Computed values

Crystal & Symmetry & Theory & 4d-projected electron count per Y site in the occupied bands & Y 4d-band center vs. E_F (occupied states) [eV] & 4d-projected electron count per Zr site in the occupied bands & Zr 4d-band center vs. E_F (occupied states) [eV] & 2p-projected electron count per N site in the occupied bands & N 2p-band center vs. E_F (occupied states) [eV] \\
\hline
monoclinic ZrY5N6 & C2/m & DFT (r2SCAN) & 1.5 & -3.60 & 2.1 & -3.93 & 4.2 & -3.58 \\